Calculated properties

1. PtCo2Cu3 (Pm): EAM (force field) cell volume V (Z = 1) 70.01 Å³
2. K4Si23 (Pm-3n): rev-vdW-DF2 cell volume V 1095 Å³, number of formula units Z 2
3. K2 Rb4 Te3 Xe3 (I4/mmm): r2SCAN meta-GGA cell volume V 1022 Å³, number of formula units Z 2, volume per atom 42.58 Å³
4. PdSi (palladium monosilicide) (Pmmn): DFT (PBEsol) cell volume V (4 atoms) 55.85 Å³
5. B2 Hf1 In1 Ti2 (R3m): DFT (PBE) cell volume V (hexagonal axes) 264.8 Å³, number of formula units Z 3
6. Cl2 Cu1 H4 O4 Pb2 (P4mm): DFT (PBEsol) cell volume V (Z = 1) 185.4 Å³
7. Al1 Cd1 In1 S4 (I-4): mBEEF cell volume V 360.4 Å³, number of formula units Z 2, volume per atom 25.74 Å³
8. Bi1 Mn2 O5 (Pbam): HSE06 hybrid DFT cell volume V (Z = 4) 370.9 Å³, volume per atom 11.59 Å³
9. Al4 Ni1 Ti1 (F222): r2SCAN meta-GGA cell volume V (24 atoms) 354.9 Å³, volume per atom 14.79 Å³
10. Mo1 Rh4 W1 (P-1): DFT (PBEsol) cell volume V 168.2 Å³, number of formula units Z 2
11. Ca4 Se3 (R-3m): r2SCAN+rVV10 cell volume V (hexagonal axes, 21 atoms) 600.6 Å³
12. Li8 Mn3 O15 Sn4 (Cm): r2SCAN+U cell volume V 633.0 Å³, number of formula units Z 2
13. Mg5 S2 Se2 Te1 (Imm2): SevenNet-l3i5 (machine-learned potential) cell volume V 530.8 Å³, number of formula units Z 2
14. Al3 C5 Nb3 (P6<sub>3</sub>/mmc): r2SCAN meta-GGA cell volume V 245.9 Å³, number of formula units Z 2, volume per atom 11.18 Å³
15. C<sub>10</sub>H<sub>18</sub> (P2<sub>1</sub>/c): PET-OMAD-S+D3(BJ) (machine-learned potential) cell volume V (Z = 2) 393.6 Å³
16. Br2 Cd1 Cl1 Rb1 (P2<sub>1</sub>/m): DFT (PBEsol) cell volume V (Z = 2) 315.9 Å³